Computed values

r2SCAN meta-GGA gives BaMg5Si3 in Cmcm an imaginary part of the interband dielectric function at 3 eV of 25 and an imaginary part of the interband dielectric function at 5 eV of 5.1. r2SCAN meta-GGA predicts that Ir2Si3 in P6_3/mmc has a modulus of rigidity (G) of 62.7 GPa, a Young's modulus of elasticity of 171 GPa, a Poisson's coefficient ν of 0.36, a crystallographic density D_x of 10.2 g/cm^3, a B of 208 GPa and a universal anisotropy index A^U of 3.6.